{"formula": "C15H9BrCrO3", "sg": "#2", "xc": "r²SCAN+rVV10 shifted to the HSE06 gap", "direct absorption onset at α = 1 μm⁻¹ [eV]": 3.73, "theoretical onset energy in excess of the band gap Eg [eV]": 0.04, "direct absorption onset at α = 10 μm⁻¹ [eV]": 3.81, "direct contribution to the absorption coefficient at 589 nm [per μm]": 0.00, "maximum theoretical PV efficiency for a 0.5-micrometer-thick absorber (direct absorption only) [%]": 0.4}
{"formula": "BaZnSe2", "sg": "#62", "xc": "r²SCAN+rVV10 shifted to the HSE06 gap", "direct absorption onset at α = 1 μm⁻¹ [eV]": 3.13, "theoretical onset energy in excess of the band gap Eg [eV]": 0.36, "direct absorption onset at α = 10 μm⁻¹ [eV]": 3.75, "direct contribution to the absorption coefficient at 589 nm [per μm]": 0.00, "maximum theoretical PV efficiency for a 0.5-micrometer-thick absorber (direct absorption only) [%]": 3.7}
{"formula": "RbCuO", "sg": "I4/mmm", "xc": "r²SCAN shifted to the HSE06 gap", "direct absorption onset at α = 1 μm⁻¹ [eV]": 3.09, "theoretical onset energy in excess of the band gap Eg [eV]": 0.34, "direct absorption onset at α = 10 μm⁻¹ [eV]": 3.87, "direct contribution to the absorption coefficient at 589 nm [per μm]": 0.00, "maximum theoretical PV efficiency for a 0.5-micrometer-thick absorber (direct absorption only) [%]": 3.2}
{"formula": "C6H12O4", "sg": "#13", "xc": "r²SCAN+rVV10 shifted to the HSE06 gap", "direct absorption onset at α = 1 μm⁻¹ [eV]": 6.83, "theoretical onset energy in excess of the band gap Eg [eV]": 0.04, "direct contribution to the absorption coefficient at 589 nm [per μm]": 0.00, "maximum theoretical PV efficiency for a 0.5-micrometer-thick absorber (direct absorption only) [%]": 0.0}
{"formula": "Cs3KTl2Br6", "sg": "#12", "xc": "r²SCAN+rVV10 shifted to the HSE06 gap", "direct absorption onset at α = 1 μm⁻¹ [eV]": 4.63, "theoretical onset energy in excess of the band gap Eg [eV]": 0.22, "direct absorption onset at α = 10 μm⁻¹ [eV]": 5.02, "direct contribution to the absorption coefficient at 589 nm [per μm]": 0.00, "maximum theoretical PV efficiency for a 0.5-micrometer-thick absorber (direct absorption only) [%]": 0.0}
{"formula": "AlNbO4", "sg": "C2/m", "xc": "r²SCAN shifted to the HSE06 gap", "direct absorption onset at α = 1 μm⁻¹ [eV]": 5.04, "theoretical onset energy in excess of the band gap Eg [eV]": 0.53, "direct absorption onset at α = 10 μm⁻¹ [eV]": 5.31, "direct contribution to the absorption coefficient at 589 nm [per μm]": 0.00, "maximum theoretical PV efficiency for a 0.5-micrometer-thick absorber (direct absorption only) [%]": 0.0}
{"formula": "Ca5MgCl12", "sg": "#12", "xc": "r²SCAN+rVV10 shifted to the HSE06 gap", "direct absorption onset at α = 1 μm⁻¹ [eV]": 6.93, "theoretical onset energy in excess of the band gap Eg [eV]": 0.22, "direct absorption onset at α = 10 μm⁻¹ [eV]": 7.39, "direct contribution to the absorption coefficient at 589 nm [per μm]": 0.00, "maximum theoretical PV efficiency for a 0.5-micrometer-thick absorber (direct absorption only) [%]": 0.0}
{"formula": "Rb2Cd3(SO4)3(OH)2·2H2O", "sg": "#36", "xc": "r²SCAN shifted to the HSE06 gap", "direct absorption onset at α = 1 μm⁻¹ [eV]": 5.51, "theoretical onset energy in excess of the band gap Eg [eV]": 0.28, "direct absorption onset at α = 10 μm⁻¹ [eV]": 7.34, "direct contribution to the absorption coefficient at 589 nm [per μm]": 0.00, "maximum theoretical PV efficiency for a 0.5-micrometer-thick absorber (direct absorption only) [%]": 0.0}
{"formula": "C20H16MnN6O10", "sg": "#2", "xc": "r²SCAN+rVV10 shifted to the HSE06 gap", "direct absorption onset at α = 1 μm⁻¹ [eV]": 4.98, "theoretical onset energy in excess of the band gap Eg [eV]": 1.53, "direct absorption onset at α = 10 μm⁻¹ [eV]": 5.08, "direct contribution to the absorption coefficient at 589 nm [per μm]": 0.00, "maximum theoretical PV efficiency for a 0.5-micrometer-thick absorber (direct absorption only) [%]": 0.2}
{"formula": "Na2MgNiF6", "sg": "#14", "xc": "r²SCAN+U shifted to the HSE06 gap", "direct absorption onset at α = 1 μm⁻¹ [eV]": 7.02, "theoretical onset energy in excess of the band gap Eg [eV]": 0.42, "direct absorption onset at α = 10 μm⁻¹ [eV]": 8.28, "direct contribution to the absorption coefficient at 589 nm [per μm]": 0.00, "maximum theoretical PV efficiency for a 0.5-micrometer-thick absorber (direct absorption only) [%]": 0.0}
{"formula": "RbBeH3", "sg": "P21/c", "xc": "r²SCAN shifted to the HSE06 gap", "direct absorption onset at α = 1 μm⁻¹ [eV]": 5.83, "theoretical onset energy in excess of the band gap Eg [eV]": 0.40, "direct absorption onset at α = 10 μm⁻¹ [eV]": 6.43, "direct contribution to the absorption coefficient at 589 nm [per μm]": 0.00, "maximum theoretical PV efficiency for a 0.5-micrometer-thick absorber (direct absorption only) [%]": 0.0}
{"formula": "Na2PbCl6", "sg": "#148", "xc": "r²SCAN+rVV10 shifted to the HSE06 gap", "direct absorption onset at α = 1 μm⁻¹ [eV]": 2.91, "theoretical onset energy in excess of the band gap Eg [eV]": 0.01, "direct absorption onset at α = 10 μm⁻¹ [eV]": 3.24, "direct contribution to the absorption coefficient at 589 nm [per μm]": 0.00, "maximum theoretical PV efficiency for a 0.5-micrometer-thick absorber (direct absorption only) [%]": 5.5}
{"formula": "Nd2(SO4)3", "sg": "#15", "xc": "r²SCAN shifted to the HSE06 gap", "remark": "4f levels left out", "direct absorption onset at α = 1 μm⁻¹ [eV]": 7.39, "theoretical onset energy in excess of the band gap Eg [eV]": 0.08, "direct absorption onset at α = 10 μm⁻¹ [eV]": 7.73, "direct contribution to the absorption coefficient at 589 nm [per μm]": 0.00, "maximum theoretical PV efficiency for a 0.5-micrometer-thick absorber (direct absorption only) [%]": 0.0}
{"formula": "Th(HSO4)2(SO4)", "sg": "#2", "xc": "r²SCAN shifted to the HSE06 gap", "direct absorption onset at α = 1 μm⁻¹ [eV]": 6.91, "theoretical onset energy in excess of the band gap Eg [eV]": 0.01, "direct absorption onset at α = 10 μm⁻¹ [eV]": 7.12, "direct contribution to the absorption coefficient at 589 nm [per μm]": 0.00, "maximum theoretical PV efficiency for a 0.5-micrometer-thick absorber (direct absorption only) [%]": 0.0}
{"formula": "Cs2CrP3O10", "sg": "#14", "xc": "r²SCAN+U shifted to the HSE06 gap", "direct absorption onset at α = 1 μm⁻¹ [eV]": 5.39, "theoretical onset energy in excess of the band gap Eg [eV]": 0.20, "direct absorption onset at α = 10 μm⁻¹ [eV]": 6.31, "direct contribution to the absorption coefficient at 589 nm [per μm]": 0.00, "maximum theoretical PV efficiency for a 0.5-micrometer-thick absorber (direct absorption only) [%]": 0.0}
{"formula": "C8H10BrNO", "sg": "#2", "xc": "r²SCAN+rVV10 shifted to the HSE06 gap", "direct absorption onset at α = 1 μm⁻¹ [eV]": 3.71, "theoretical onset energy in excess of the band gap Eg [eV]": 0.04, "direct absorption onset at α = 10 μm⁻¹ [eV]": 4.09, "direct contribution to the absorption coefficient at 589 nm [per μm]": 0.00, "maximum theoretical PV efficiency for a 0.5-micrometer-thick absorber (direct absorption only) [%]": 0.5}
{"formula": "TlTaOBr2Cl2", "sg": "C2", "xc": "r²SCAN+rVV10 shifted to the HSE06 gap", "direct absorption onset at α = 1 μm⁻¹ [eV]": 3.18, "theoretical onset energy in excess of the band gap Eg [eV]": 0.46, "direct absorption onset at α = 10 μm⁻¹ [eV]": 3.37, "direct contribution to the absorption coefficient at 589 nm [per μm]": 0.00, "maximum theoretical PV efficiency for a 0.5-micrometer-thick absorber (direct absorption only) [%]": 2.5}
{"formula": "ZnTeO3", "sg": "#14", "xc": "r²SCAN shifted to the HSE06 gap", "direct absorption onset at α = 1 μm⁻¹ [eV]": 3.79, "theoretical onset energy in excess of the band gap Eg [eV]": 0.04, "direct absorption onset at α = 10 μm⁻¹ [eV]": 4.78, "direct contribution to the absorption coefficient at 589 nm [per μm]": 0.00, "maximum theoretical PV efficiency for a 0.5-micrometer-thick absorber (direct absorption only) [%]": 0.3}
{"formula": "C12H10CuN12", "sg": "#2", "xc": "r²SCAN+rVV10 shifted to the HSE06 gap", "direct absorption onset at α = 1 μm⁻¹ [eV]": 4.66, "theoretical onset energy in excess of the band gap Eg [eV]": 0.89, "direct absorption onset at α = 10 μm⁻¹ [eV]": 4.78, "direct contribution to the absorption coefficient at 589 nm [per μm]": 0.00, "maximum theoretical PV efficiency for a 0.5-micrometer-thick absorber (direct absorption only) [%]": 0.0}
{"formula": "C10H14O2", "sg": "#9", "xc": "r²SCAN+rVV10 shifted to the HSE06 gap", "direct absorption onset at α = 1 μm⁻¹ [eV]": 6.07, "theoretical onset energy in excess of the band gap Eg [eV]": 0.06, "direct absorption onset at α = 10 μm⁻¹ [eV]": 6.13, "direct contribution to the absorption coefficient at 589 nm [per μm]": 0.00, "maximum theoretical PV efficiency for a 0.5-micrometer-thick absorber (direct absorption only) [%]": 0.0}
{"formula": "double perovskite Sr2NiTeO6", "sg": "#12", "xc": "r²SCAN+U shifted to the HSE06 gap", "direct absorption onset at α = 1 μm⁻¹ [eV]": 4.37, "theoretical onset energy in excess of the band gap Eg [eV]": 0.55, "direct absorption onset at α = 10 μm⁻¹ [eV]": 4.77, "direct contribution to the absorption coefficient at 589 nm [per μm]": 0.00, "maximum theoretical PV efficiency for a 0.5-micrometer-thick absorber (direct absorption only) [%]": 0.0}
{"formula": "Cs2Ag2ZrSe4", "sg": "C222", "xc": "r²SCAN+rVV10 shifted to the HSE06 gap", "direct absorption onset at α = 1 μm⁻¹ [eV]": 3.22, "theoretical onset energy in excess of the band gap Eg [eV]": 0.48, "direct absorption onset at α = 10 μm⁻¹ [eV]": 3.42, "direct contribution to the absorption coefficient at 589 nm [per μm]": 0.00, "maximum theoretical PV efficiency for a 0.5-micrometer-thick absorber (direct absorption only) [%]": 2.4}
{"formula": "VO(AsO4)", "sg": "#9", "xc": "r²SCAN shifted to the HSE06 gap", "direct absorption onset at α = 1 μm⁻¹ [eV]": 3.77, "theoretical onset energy in excess of the band gap Eg [eV]": 0.10, "direct absorption onset at α = 10 μm⁻¹ [eV]": 4.04, "direct contribution to the absorption coefficient at 589 nm [per μm]": 0.00, "maximum theoretical PV efficiency for a 0.5-micrometer-thick absorber (direct absorption only) [%]": 0.4}
{"formula": "KZnScF6", "sg": "#74", "xc": "r²SCAN shifted to the HSE06 gap", "direct absorption onset at α = 1 μm⁻¹ [eV]": 7.51, "theoretical onset energy in excess of the band gap Eg [eV]": 0.61, "direct absorption onset at α = 10 μm⁻¹ [eV]": 8.45, "direct contribution to the absorption coefficient at 589 nm [per μm]": 0.00, "maximum theoretical PV efficiency for a 0.5-micrometer-thick absorber (direct absorption only) [%]": 0.0}
{"formula": "Rb2NaCeF6", "sg": "#87", "xc": "r²SCAN+U shifted to the HSE06 gap", "direct absorption onset at α = 1 μm⁻¹ [eV]": 5.61, "theoretical onset energy in excess of the band gap Eg [eV]": 1.54, "direct absorption onset at α = 10 μm⁻¹ [eV]": 5.67, "direct contribution to the absorption coefficient at 589 nm [per μm]": 0.00, "maximum theoretical PV efficiency for a 0.5-micrometer-thick absorber (direct absorption only) [%]": 0.0}
{"formula": "Nd3Si2S8Br", "sg": "#15", "xc": "r²SCAN shifted to the HSE06 gap", "remark": "4f levels left out", "direct absorption onset at α = 1 μm⁻¹ [eV]": 3.89, "theoretical onset energy in excess of the band gap Eg [eV]": 0.23, "direct absorption onset at α = 10 μm⁻¹ [eV]": 4.21, "direct contribution to the absorption coefficient at 589 nm [per μm]": 0.00, "maximum theoretical PV efficiency for a 0.5-micrometer-thick absorber (direct absorption only) [%]": 0.2}
{"formula": "Rb2Ga4O7", "sg": "#162", "xc": "r²SCAN shifted to the HSE06 gap", "direct absorption onset at α = 1 μm⁻¹ [eV]": 4.79, "theoretical onset energy in excess of the band gap Eg [eV]": 0.06, "direct absorption onset at α = 10 μm⁻¹ [eV]": 5.51, "direct contribution to the absorption coefficient at 589 nm [per μm]": 0.00, "maximum theoretical PV efficiency for a 0.5-micrometer-thick absorber (direct absorption only) [%]": 0.0}
{"formula": "Ba4(HF2)(PF6)3F4", "sg": "P-1", "xc": "r²SCAN shifted to the HSE06 gap", "direct absorption onset at α = 1 μm⁻¹ [eV]": 8.99, "theoretical onset energy in excess of the band gap Eg [eV]": 0.45, "direct absorption onset at α = 10 μm⁻¹ [eV]": 10.70, "direct contribution to the absorption coefficient at 589 nm [per μm]": 0.00, "maximum theoretical PV efficiency for a 0.5-micrometer-thick absorber (direct absorption only) [%]": 0.0}
{"formula": "Rb2Mg3S4", "sg": "#72", "xc": "r²SCAN+rVV10 shifted to the HSE06 gap", "direct absorption onset at α = 1 μm⁻¹ [eV]": 4.48, "theoretical onset energy in excess of the band gap Eg [eV]": 0.18, "direct absorption onset at α = 10 μm⁻¹ [eV]": 5.21, "direct contribution to the absorption coefficient at 589 nm [per μm]": 0.00, "maximum theoretical PV efficiency for a 0.5-micrometer-thick absorber (direct absorption only) [%]": 0.0}
{"formula": "BeCr2PaO6", "sg": "#1", "xc": "r²SCAN+U shifted to the HSE06 gap", "direct absorption onset at α = 1 μm⁻¹ [eV]": 2.88, "theoretical onset energy in excess of the band gap Eg [eV]": 0.08, "direct absorption onset at α = 10 μm⁻¹ [eV]": 3.26, "direct contribution to the absorption coefficient at 589 nm [per μm]": 0.00, "maximum theoretical PV efficiency for a 0.5-micrometer-thick absorber (direct absorption only) [%]": 5.8}
{"formula": "C13H9NO2", "sg": "P21", "xc": "r²SCAN+rVV10 shifted to the HSE06 gap", "direct absorption onset at α = 1 μm⁻¹ [eV]": 3.60, "theoretical onset energy in excess of the band gap Eg [eV]": 0.00, "direct absorption onset at α = 10 μm⁻¹ [eV]": 3.60, "direct contribution to the absorption coefficient at 589 nm [per μm]": 0.00, "maximum theoretical PV efficiency for a 0.5-micrometer-thick absorber (direct absorption only) [%]": 0.9}
{"formula": "SrPbSn2Br8", "sg": "#10", "xc": "r²SCAN+rVV10 shifted to the HSE06 gap", "direct absorption onset at α = 1 μm⁻¹ [eV]": 3.35, "theoretical onset energy in excess of the band gap Eg [eV]": 0.46, "direct absorption onset at α = 10 μm⁻¹ [eV]": 3.51, "direct contribution to the absorption coefficient at 589 nm [per μm]": 0.00, "maximum theoretical PV efficiency for a 0.5-micrometer-thick absorber (direct absorption only) [%]": 1.8}